First-principles data

HP3-silicon disulfide, (112) surface plane, half a layer of S termination above S and Si, from the bulk band edges; DFT (r2SCAN); surface electron affinity 3.52 eV
AgCuIn₂S₄ (I-4), (102) surface plane, AgCuIn₂S₃ termination above S, from the bulk band edges; DFT (r2SCAN); surface electron affinity 5.01 eV
Cd2SnSiP4 (I-4), (101) surface, ending in half a plane of P over Cd, from the bulk band edges; DFT (r2SCAN); surface electron affinity 4.02 eV
La₇GdO₁₂ (I2₁2₁2₁), (111) surface plane, O termination above 2 O, from the bulk band edges; hybrid DFT (HSE06); surface electron affinity 1.00 eV